crystal  symmetry  case  theory  result
Bi4Ti3O12  Pc  interstitial H  DD-RSH-CAM  transition level above valence band (+1/0) 3.04 eV
monoclinic hafnium oxide  No. 14  Ca_Hf-H_i pair  r2SCAN  transition level above valence band (-1/-3) 3.77 eV